DFT results

r2SCAN+D3(BJ) predicts that MoW2S4Se2 (#8) has a cell volume V of 338.4 Å³ and a number of formula units Z of 2.